Zr4NO in P-421m, tetragonal by MACE-MPA-0 (machine-learned potential) → unit cell volume 195.8 Å³, number of atoms in the cell 12